First-principles data

| crystal | space group | theory | remark | result |
|---|---|---|---|---|
| MnGe2SeTe2 | P3m1 | LDA | not the ground state | unit cell volume (Z = 1) 138.8 Å³ |
| yttrium scandium aluminum oxide (Y3Sc2Al3O12) | Ia-3d | vdW-DF3-opt2 | - | unit-cell volume (Z = 8) 1878 Å³ |
| Nb3SeTe8 | C2/m | r2SCAN+D3(BJ) | - | unit-cell volume (Z = 2) 666.6 Å³; volume per atom 27.77 Å³ |
| NaAlTi2O6 | R-3 | r2SCAN | - | unit cell volume (hexagonal axes, Z = 6) 636.0 Å³ |
| Ag2CdSiSe2Te2 | C2 | PBEsol | - | volume of the conventional unit cell 440.1 Å³; number of formula units Z 2; volume per atom 27.51 Å³ |
| AuPbTeF | P4/nmm | r2SCAN | - | volume of the unit cell 178.4 Å³; number of atoms in the cell 8 |
| hafnium zirconium titanium nitride (HfZrTiN3) | P3m1 | SevenNet-l3i5 (machine-learned potential) | - | volume of the conventional unit cell (Z = 1) 67.40 Å³ |
| SrCuYS3 | Cmcm | PBEsol | - | volume of the conventional unit cell (Z = 4) 502.1 Å³ |
| half-Heusler ZrCoSb | F-43m | PBE+U | - | unit cell volume 226.0 Å³; number of formula units Z 4 |
| chalcopyrite AgInSe2 | I-42d | SevenNet-0 (machine-learned potential) | - | cell volume V (Z = 4) 465.5 Å³ |
| In2NAs | P-4m2 | LDA | - | volume of the conventional unit cell 83.02 Å³; number of formula units Z 1; volume per atom 20.76 Å³ |
| Cd3Hg2S3Se2 | R3m | PET-OMat-S (machine-learned potential) | - | cell volume (hexagonal axes, 30 atoms) 838.3 Å³ |
| gold scandium tin telluride (AuScSnTe3) | Cmcm | r2SCAN+rVV10 | - | unit cell volume (Z = 4) 669.6 Å³ |
| zinc cadmium tin antimonide (ZnCdSn2Sb4) | I-4 | MACE-MPA-0 (machine-learned potential) | - | unit cell volume (16 atoms) 545.0 Å³ |
| La2Se2HF | P-6m2 | r2SCAN | - | volume of the unit cell (6 atoms) 123.4 Å³ |
| Y-Ag-Hg compound Y3Ag2Hg3 | P-62m | r2SCAN+rVV10 | - | unit cell volume 188.3 Å³; number of atoms in the cell 8 |
| L1₁-ordered PtCu | - | PBEsol | - | volume of the unit cell (hexagonal axes, Z = 3) 80.81 Å³ |
| iron boride (FeB) | Cmcm | PBEsol | - | cell volume V (8 atoms) 61.91 Å³ |
| bismuth manganese hafnium sulfide (Bi2MnHfS6) | Pbcn | r2SCAN+rVV10 | - | unit cell volume 878.4 Å³; number of atoms in the cell 40 |
| β-CsSnI3 | - | r2SCAN+rVV10 | - | unit-cell volume (Z = 2) 459.1 Å³ |
| CaInAlCl5F | P1 | PBEsol | - | cell volume (Z = 1) 228.8 Å³ |
| magnesium nitride (Mg3N2) | P6_3/mmc | PBEsol | - | unit-cell volume 125.7 Å³; number of formula units Z 2 |
| SnGeSi2O8 | C2 | r2SCAN | - | conventional cell volume 362.7 Å³; number of formula units Z 2; volume per atom 15.11 Å³ |
| sodium magnesium silver fluoride (NaMgAgF6) | P312 | HSE06 | - | unit cell volume (9 atoms) 122.7 Å³ |